First-principles data

## Pd5TeTl (space group P4/mmm, no. 123)
r²SCAN results
electrons per atom (filled shells, Pd 4d): 9.3
band centre from the Fermi level (filled shells, Pd 4d): -3.01 eV
electrons per atom (filled shells, Tl 6s): 1.3
band centre from the Fermi level (filled shells, Tl 6s): -7.37 eV
electrons per atom (filled shells, Tl 6p): 1.9
band centre from the Fermi level (filled shells, Tl 6p): -3.80 eV

## BiInSe3 (space group R3m)
r2SCAN+rVV10 results
elastic constant (C11): 78.5 GPa
elastic constant (C12): 40.1 GPa
elastic constant (C13): 18.5 GPa
elastic constant (C33): 35.9 GPa
elastic constant (C44): 10.5 GPa
elastic constant (C14): 1.1 GPa

## Cu2Ga7Y3 (space group R-3m, no. 166)
r²SCAN results
unscreened plasma energy of free electrons: 4.16 eV
least unscreened plasma energy over polarisations: 3.83 eV
lowest plasmon: 14.31 eV
sunlight absorbed by an opaque piece: 40 %
daylight through a 10 nm film: 14 %
width of hyperbolic range: 0.00 eV

## BaMnAlF7 (space group C2/c)
HSE06 results
calculated least direct gap: 6.15 eV